First-principles data

ThSbTe (P4/nmm, no. 129); r2SCAN+rVV10; V/N 30 Å3/atom
Rb4YCr2F12 (I41md, no. 109); a study of an altermagnet's splitting in HSE06 (with r2SCAN+U's k-mesh correction) (remark: from a coarse k-mesh); average altermagnetic splitting ⟨ΔE⟩ from HSE06 0.055 eV
HSBr (P21, no. 4); r2SCAN+D4; ρ 3.04 g/cm^3
Ba4SbTe2F7 (R3m, no. 160); r2SCAN with spin-orbit coupling; energy gap from the r2SCAN meta-GGA with spin-orbit interaction 0.97 eV
Hf7Ti5Sb4As2 (Amm2, no. 38); r2SCAN; ρ 10.08 g/cm^3; signed distance to the hull of all other phases (positive above) 16 meV atom⁻¹; atomisation energy per atom 5.35 eV/atom; Fermi-level density of states 0.71 per eV per atom
YCoGa (Pnma, no. 62); PBE, unrelaxed; mean altermagnetic splitting ⟨ΔE⟩ (GGA-PBE) 0.000 eV; largest altermagnetic band splitting calculated with PBE 0.00 eV; PBE transport spin polarisation along the most favourable direction 0.0 %; maximum local magnetic moment (PBE) 0.00 μB
WMoS2Te2 (P3m1, no. 156); PBE+D3(BJ); hole effective mass (harmonic mean over directions) 0.856 mₑ
LaPtAl (P4/nmm, no. 129); r2SCAN; ρ 9.02 g/cm^3; signed distance to the hull of all other phases (positive above) 32 meV atom⁻¹; atomisation energy per atom 5.49 eV/atom; Fermi-level density of states 0.59 per eV per atom
BiSiI (P3m1, no. 156); r2SCAN+rVV10; energy per unit area required to peel a layer from the bulk 16.8 meV/Å²
Cs2In2Br5Cl (I4mm); HSE06; theoretical band gap 1.2 eV
Ga4P3As (Amm2); PBE+D3; theoretical band gap 1.2 eV; vs lab value: GaP0.75As0.25 (alloy, F-43m): band gap = 2.12 eV (300 K, indirect, single-crystal epitaxial film, optical measurement)
CeCr2Si2N (P4/mmm, no. 123); PBE; heat of formation -0.7 eV/atom
Li3Sb (Fm-3m), +1.6% biaxial strain in the (001) plane; PBEsol; theoretical band gap 0.6 eV; vs lab value: unstrained Li3Sb (β, Fm-3m): band gap = 1.25 eV
Cu3Ir4O12 (Im-3), double counting: following, kelvin: 600; PBEsol+DMFT at 600 K, paramagnetic; DMFT gap in the paramagnetic phase 0.0 eV; m*/m_DFT from DMFT 1.0; Sommerfeld constant per formula unit calculated within DMFT 62.4 mJ/(mol K²); largest screened local moment along one axis from paramagnetic DMFT 0.0 μB; largest DMFT instantaneous local moment m_inst along the spin quantisation axis 0.31 μB
PmInTe2 (R-3m, no. 166); r2SCAN; heat of formation -1.2 eV/atom
TiMoBe4 (F-43m, no. 216); r2SCAN; B0 165 GPa
SnSbTe4 (P-3m1); r2SCAN+rVV10; ρ 6.33 g/cm^3; atomisation energy per atom 2.83 eV/atom; Fermi-level density of states 0.041 per eV per atom
hcp Os; r2SCAN; electron-phonon resistivity at 300 K 7 μΩ·cm; vs lab value: resistivity = 9.5 μΩ cm (hcp, 273 K)
AlN, +1.5% (0001) biaxial strain; HSE06@PBE; theoretical lowest direct band-gap energy E_dir 5.197 eV; vs lab value: unstrained AlN (adamantine, P63mc): band gap = 6.2 eV (300 K)
HfIr5Be2 (P4/mmm, no. 123); r2SCAN; total magnetic moment per atom 0.0 μ_B/atom
Nb2Ni3Ga (P63/mmc); PBE; ρ 8.80 g/cm^3; atomisation energy per atom 5.46 eV/atom; Fermi-level density of states 1.37 per eV per atom
cristobalite-type BPO4; HSE06; theoretical minimum vertical gap between the valence and conduction bands 9.91 eV
NaSbF6 (Fm-3m, no. 225), +3% [111] uniaxial strain, lateral dimensions fixed; TPSS; theoretical lowest direct band-gap energy E_dir 5.253 eV
CaLaTi2O6 (R32, no. 155); r2SCAN; ρ 5.23 g/cm^3; signed distance to the hull of all other phases (positive above) 8 meV atom⁻¹; atomisation energy per atom 6.74 eV/atom; Fermi-level density of states 0.31 per eV per atom